Computed values

Crystal & Space group & Functional & Calculated smallest direct gap [eV] & Calculated band gap in the presence of spin-orbit coupling [eV] \\
\hline
Cu2Sn2Cl7 & C2/m & DFT-HSE06 & 1.09 & 1.04 \\
La2SiBr2 & P-3m1 & DFT-HSE06 & 0.73 & 0.58 \\